DFT results

Ti$_{2}$Ga$_{3}$Al$_{4}$ (C2/m) | r2SCAN meta-GGA | absorptive part ε$_{2}$ of the interband dielectric function averaged from 800 to 2500 nm 34
YRh$_{4}$CuSn$_{2}$ (R$\bar{3}$m) | r2SCAN meta-GGA | absorptive part ε$_{2}$ of the interband dielectric function averaged from 800 to 2500 nm 27
SrPdN (P4$_{2}$/mmc) | r2SCAN meta-GGA | absorptive part ε$_{2}$ of the interband dielectric function averaged from 800 to 2500 nm 6.3
WRu3Ga2 (P4/mmm) | r2SCAN meta-GGA | absorptive part ε$_{2}$ of the interband dielectric function averaged from 800 to 2500 nm 19
Ta$_{4}$AlB$_{10}$ (P6/mmm) | r2SCAN meta-GGA | absorptive part ε$_{2}$ of the interband dielectric function averaged from 800 to 2500 nm 49
ZrTiCu$_{2}$Ge$_{4}$ (P4mm) | r2SCAN meta-GGA | absorptive part ε$_{2}$ of the interband dielectric function averaged from 800 to 2500 nm 31
Sc$_{6}$OsZn$_{5}$ (Cmmm) | r2SCAN meta-GGA | absorptive part ε$_{2}$ of the interband dielectric function averaged from 800 to 2500 nm 16
PdAu3Al2 (C2/m) | r2SCAN meta-GGA | absorptive part ε$_{2}$ of the interband dielectric function averaged from 800 to 2500 nm 45
Mo$_{2}$Al$_{13}$ (P$\bar{1}$) | r2SCAN meta-GGA | absorptive part ε$_{2}$ of the interband dielectric function averaged from 800 to 2500 nm 36
V$_{2}$Ru$_{3}$Ir (P2/m) | r2SCAN meta-GGA | absorptive part ε$_{2}$ of the interband dielectric function averaged from 800 to 2500 nm 61
SrAu$_{3}$Be (P4/nmm) | r2SCAN meta-GGA | absorptive part ε$_{2}$ of the interband dielectric function averaged from 800 to 2500 nm 21
La$_{2}$AuAs (Cmcm) | r2SCAN+rVV10 | absorptive part ε$_{2}$ of the interband dielectric function averaged from 800 to 2500 nm 19
Fe2CoAuN (P4/mmm) | r2SCAN meta-GGA | absorptive part ε$_{2}$ of the interband dielectric function averaged from 800 to 2500 nm 25
SrCo$_{2}$Al$_{9}$ (I4$_{1}$/amd) | r2SCAN meta-GGA | absorptive part ε$_{2}$ of the interband dielectric function averaged from 800 to 2500 nm 43
Ti$_{4}$SnC$_{2}$ (R$\bar{3}$m) | r2SCAN meta-GGA | absorptive part ε$_{2}$ of the interband dielectric function averaged from 800 to 2500 nm 36
HfIrGe (P$\bar{6}$2m) | r2SCAN meta-GGA | absorptive part ε$_{2}$ of the interband dielectric function averaged from 800 to 2500 nm 23
Sc$_{4}$SnN$_{2}$S (P$\bar{6}$m2) | r2SCAN meta-GGA | absorptive part ε$_{2}$ of the interband dielectric function averaged from 800 to 2500 nm 22
tetragonal CeCo4B4 (P42/nmc, tetragonal) | r2SCAN meta-GGA | absorptive part ε$_{2}$ of the interband dielectric function averaged from 800 to 2500 nm 35
Mg$_{2}$Au$_{4}$Zn$_{3}$ (C2/m) | r2SCAN meta-GGA | absorptive part ε$_{2}$ of the interband dielectric function averaged from 800 to 2500 nm 44
NbVSi (Pnma) | r2SCAN meta-GGA | absorptive part ε$_{2}$ of the interband dielectric function averaged from 800 to 2500 nm 42
Ti4WCo3 (P4/mmm) | r2SCAN meta-GGA | absorptive part ε$_{2}$ of the interband dielectric function averaged from 800 to 2500 nm 34
Hf$_{4}$CN$_{3}$ (Pm$\bar{3}$m) | r2SCAN meta-GGA | absorptive part ε$_{2}$ of the interband dielectric function averaged from 800 to 2500 nm 16
LaNiAuGe$_{2}$ (I$\bar{4}$m2) | r2SCAN meta-GGA | absorptive part ε$_{2}$ of the interband dielectric function averaged from 800 to 2500 nm 19
Y$_{6}$Au$_{2}$Al (Immm) | r2SCAN meta-GGA | absorptive part ε$_{2}$ of the interband dielectric function averaged from 800 to 2500 nm 40